Computed values

At the r2SCAN+U level, Rb2MnSbF6 [I4/mmm] shows a volume of the unit cell (20 atoms) of 380.0 Å³. According to r2SCAN, V8Ni [I4/mmm] has a volume of the conventional unit cell (18 atoms) of 231.8 Å³. At the r2SCAN+rVV10 level, Li2MgSnTe4 [Pmn21] shows a cell volume V of 521.4 Å³ and a number of atoms in the cell of 16. At the PET-MAD-S 1.6 (machine-learned potential) level, ZnSnAs2 [R3m] shows a cell volume V (hexagonal axes) of 304.1 Å³ and a number of atoms in the cell of 12. At the r2SCAN level, Ta2Nb4Mo [P-1] shows a unit cell volume (7 atoms) of 123.4 Å³ and a volume per atom of 17.63 Å³. At the r2SCAN+U level, Cu7Mn11O24 [P1] shows a volume of the conventional unit cell of 437.6 Å³ and a number of formula units Z of 1. According to r2SCAN+rVV10, K2C2O4·H2O [C2/c] has a cell volume of 538.1 Å³, a number of atoms in the cell of 44 and a volume per atom of 12.23 Å³. According to PBEsol, Co2Cu3In5 [P3m1] has a unit cell volume (Z = 1) of 171.4 Å³. According to r2SCAN, YAlO3 [R-3c] has a unit-cell volume (hexagonal axes, Z = 6) of 302.9 Å³ and a volume per atom of 10.10 Å³. At the LDA level, TaSiC2 [R3m] shows a volume of the unit cell (hexagonal axes, Z = 3) of 147.3 Å³. At the rev-vdW-DF2 level, AuPt [P-6m2] shows a conventional cell volume of 40.73 Å³, a number of formula units Z of 1 and a volume per atom of 20.36 Å³. At the PBE+D3(BJ) level, Cu3Zn3OS5 [P3m1] shows a volume of the conventional unit cell of 209.0 Å³ and a number of atoms in the cell of 12. At the LDA level, CoAl3 [P63/mmc] shows a cell volume of 107.3 Å³, a number of formula units Z of 2 and a volume per atom of 13.42 Å³. According to PBE, α-quartz GeO2 [P3221] has a volume of the unit cell (9 atoms) of 127.6 Å³. According to r2SCAN, Sc6SbTe2 [Pnma] has a conventional cell volume of 859.0 Å³ and a number of formula units Z of 4. According to r2SCAN, YbSi [Cmcm] has a unit cell volume (Z = 4) of 183.2 Å³. According to r2SCAN, B27 TiSi has a conventional cell volume of 117.9 Å³, a number of formula units Z of 4 and a volume per atom of 14.74 Å³. At the WC level, B4As3P [P-43m] shows a unit cell volume (8 atoms) of 104.5 Å³ and a volume per atom of 13.06 Å³. At the PBEsol level, Heusler LiIrGa2 shows a unit cell volume of 217.2 Å³ and a number of formula units Z of 4. At the PBE level, GeSiO4 [P21] shows a cell volume of 185.6 Å³ and a number of atoms in the cell of 12. According to PET-OMat-S (machine-learned potential), SbTe4 [P4/mcc] has a unit cell volume (10 atoms) of 340.7 Å³. According to r2SCAN+SOC, hafnon (HfSiO4) has a unit-cell volume of 258.5 Å³, a number of atoms in the cell of 24 and a volume per atom of 10.77 Å³. According to HSE06, Mg7PdV8O16 [P-1] has a unit-cell volume (Z = 2) of 625.3 Å³. According to PET-MAD-S 1.6 (machine-learned potential), TiAgIn [F-43m] has a conventional cell volume of 252.2 Å³, a number of atoms in the cell of 12 and a volume per atom of 21.01 Å³. According to PBE, MgPbZn2Te4 [P-4m2] has a unit cell volume (8 atoms) of 279.9 Å³ and a volume per atom of 34.99 Å³. At the r2SCAN level, Gd24Ga7AlO48 [Cm] shows a conventional cell volume (160 atoms) of 2213 Å³ and a volume per atom of 13.83 Å³. At the r2SCAN level, HfWC2 [R-3m] shows a unit-cell volume (hexagonal axes) of 135.1 Å³, a number of formula units Z of 3 and a volume per atom of 11.26 Å³. According to r2SCAN, Zr6Pb2Se [P-62m] has a unit cell volume of 200.5 Å³ and a number of formula units Z of 1. At the EAM (force field) level, Ti2CoAl2 [I4mm] shows a cell volume of 159.4 Å³, a number of atoms in the cell of 10 and a volume per atom of 15.94 Å³. According to r2SCAN+rVV10, RbKFe2P2 [P4mm] has a cell volume V of 163.7 Å³ and a number of formula units Z of 1. According to r2SCAN+D3(BJ), PtIn2GeO6 [R3] has a unit-cell volume (hexagonal axes, 30 atoms) of 353.3 Å³ and a volume per atom of 11.78 Å³. At the r2SCAN+rVV10 level, Cs2PmUSe4 [P2/m] shows a cell volume (8 atoms) of 270.6 Å³.